First-principles data

Calculations on a statistically disordered mixed crystal of CuxAg1−xInTe2 (x = 0.35) (space group I-42d) with HSE06 yield a calculated energy gap including spin-orbit interaction of 0.81 eV and a calculated band gap bowing parameter of 0.05 eV. With HSE06, we obtain for a statistically disordered mixed crystal of ZnGe(As1−xPx)2 (x = 0.893) (space group I-42d) a calculated energy gap including spin-orbit interaction of 1.82 eV, a calculated minimum direct band gap of 1.99 eV and a calculated band gap bowing parameter of 0.19 eV. Calculations on Ba2PtAuIn4 (space group Amm2) with r2SCAN yield a calculated energy gap including spin-orbit interaction of 0.00 eV. With r²SCAN+rVV10, we obtain for Sn3Te4 (space group R-3m) a calculated energy gap including spin-orbit interaction of 0.00 eV. Calculations on Mg2AuAs (space group Amm2) with HSE06 yield a calculated energy gap including spin-orbit interaction of 0.00 eV. With HSE06, we obtain for ScRe2O6 (space group P21/c) a calculated energy gap including spin-orbit interaction of 0.00 eV. Calculations on CsBi2Cl8 (space group Cmmm) with r²SCAN+rVV10 yield a calculated energy gap including spin-orbit interaction of 0.00 eV. With r2SCAN, we obtain for NaCm2F9 (space group Cc) a calculated energy gap including spin-orbit interaction of 0.00 eV.